- monoclinic HgUO₈Te₂ (C2/m, monoclinic): hybrid DFT (HSE06) theoretical monolayer band gap 4.31 eV
- monoclinic TaFeTe₃ (P2₁/m, monoclinic): hybrid DFT (HSE06) theoretical monolayer band gap 0.41 eV
- monoclinic NpS₂Cl₂ (C2/m, monoclinic): hybrid DFT (HSE06) theoretical monolayer band gap 2.21 eV
- triclinic AuP₁₀ (P1̄, triclinic): r2SCAN+rVV10 theoretical monolayer band gap 1.18 eV, theoretical monolayer band gap with spin-orbit coupling 1.18 eV
- Bi3SeCl7 (P3m1): hybrid DFT (HSE06) theoretical monolayer band gap 3.29 eV
- Mn2PtSe6 (C2/m): r2SCAN+rVV10 theoretical monolayer band gap 0.53 eV, theoretical monolayer direct band gap 0.79 eV, theoretical monolayer band gap with spin-orbit coupling 0.38 eV
- rhombohedral Zr₂CBi₂ (R3̄m, rhombohedral): r2SCAN+rVV10 theoretical monolayer band gap 0.00 eV